Formula, Symmetry, Functional, Result
GaAlNAs, Pmc2_1, PBEsol, unit cell volume 128.1 Å³; number of atoms in the cell 8
indium(III) selenide, Cm, r²SCAN, volume of the unit cell (20 atoms) 688.4 Å³
ZrPtS4, P2/c, HSE06+D3, conventional cell volume 258.6 Å³; number of atoms in the cell 12
CaSbO3, C2/m, MACE-MPA-0 (machine-learned potential), unit-cell volume (Z = 4) 279.5 Å³
Re4TcC3, P-6m2, PBEsol, unit cell volume (8 atoms) 87.60 Å³
KTiTe2, P-6m2, r²SCAN, unit cell volume (4 atoms) 118.4 Å³
corundum-type indium oxide, R-3c, r²SCAN, "volume of the conventional unit cell (hexagonal axes, 30 atoms) 382.6 Å³"
Li2SrNpBr8, P-1, r2SCAN+U, unit cell volume 404.8 Å³; number of formula units Z 1
tetradymite-type Bi2Te2Se, R-3m, r2SCAN+D4, cell volume V (hexagonal axes) 501.1 Å³; number of formula units Z 3
Sc3CoPt2, P4/mmm, PBEsol, cell volume V 98.84 Å³; number of atoms in the cell 6; volume per atom 16.47 Å³
Na3WO4Cl, P4/nmm, AM05, cell volume V 308.7 Å³; number of formula units Z 2
CsCoO2, C2/c, r2SCAN+U, unit cell volume 326.2 Å³; number of formula units Z 4
Ga2Te5, I4/m, PBEsol, unit-cell volume 421.9 Å³; number of formula units Z 2
La3NiGa, C2/m, r²SCAN, unit cell volume 524.4 Å³; number of atoms in the cell 20
Ti4Nb4Rh, I4/mmm, PET-MAD-S 1.6 (machine-learned potential), cell volume V 305.0 Å³; number of formula units Z 2; volume per atom 16.94 Å³
Ir2Sb, Fm-3m, r²SCAN, unit cell volume (Z = 4) 218.8 Å³
Hg3SeTe2, C222_1, WC, cell volume V (Z = 4) 805.4 Å³; volume per atom 33.56 Å³
Fe3Si, P63/mmc, r²SCAN, unit cell volume 91.60 Å³; number of formula units Z 2
ZrTaB2, P4/mmm, PW91, unit cell volume 52.93 Å³; number of formula units Z 1
MgZn3Se2S2, Cmm2, r²SCAN, unit-cell volume 349.0 Å³; number of formula units Z 2; volume per atom 21.81 Å³
BaS2O, Aea2, r²SCAN, cell volume 431.0 Å³; number of formula units Z 4
NaIn, Fd-3m, PBE, conventional cell volume (16 atoms) 410.7 Å³
Li5CuO2(O2)3, Amm2, PBE, unit cell volume 259.3 Å³; number of atoms in the cell 28
CdSnGePAs, P1, r2SCAN+SOC, conventional cell volume (5 atoms) 120.6 Å³